At the DFT (PBEsol) level, antifluorite dilithium telluride (Li2Te) shows an average linear thermal expansion coefficient at room temperature of 23.25 ppm/K, a mean Gruneisen parameter ⟨γ⟩ (300 K) of 1.153, a Cp(300 K) of 68.76 J/(mol K) and an entropy S at T = 298.15 K of 88.83 J/(mol K).